compound & symmetry & case & functional & remark & Seebeck coefficient at 300 K (doping 1e+18 per cm³) [μV/K] & Seebeck coefficient at 300 K (doping 1e+19 per cm³) [μV/K] & Seebeck coefficient at 300 K (doping 1e+20 per cm³) [μV/K] & Seebeck coefficient at 300 K (doping 1e+21 per cm³) [μV/K] \\
\hline
MoBa$_{3}$O$_{6}$ & #148 & positive charge carriers (holes) & r2SCAN+SOC & The holes are so heavy that they may hop rather than move in bands, which the calculation assumes & 774 & 575 & 377 & 181 \\
K2Cu2ThS4 & C2/m & holes & r2SCAN+SOC & The undoped crystal's own electrons and holes change the coefficient by 10 μV/K or more up to 10¹⁸ per cm³ at 900 K, and the second set's often at heavier doping and lower temperature too. Those values hang on the gap, and on giving electrons and holes the same relaxation time. r2SCAN usually makes a gap too narrow. HSE06 gives these bands a gap of 1.95 eV & 622 & 424 & 228 & 53 \\
AcBr$_{3}$ (actinium tribromide) & #176 & positive charge carriers (holes) & r2SCAN+SOC & - & 623 & 426 & 234 & 81 \\
WInBiO$_{6}$ & #163 & positive charge carriers (holes) & r2SCAN+SOC & - & 412 & 221 & 71 & 41 \\